Simulation summary

ThTl3 (space group Pm-3m, cubic); r2SCAN; unit cell volume (4 atoms) 111.0 Å³
Ge4S2TeSe (space group Pc); rev-vdW-DF2; unit cell volume 377.6 Å³; number of formula units Z 2